Calculated properties

r²SCAN+D3(BJ) predicts that TiSnPtTe6 (P3m1) has an electronic density of states near the Fermi level (within about 0.2 eV) of 0.404 states/eV per atom. r2SCAN gives TiGeO4 (I-4m2) (remark: signs depend on the cell's orientation) a second-order NLO tensor element d31 of -9.32 pm/V.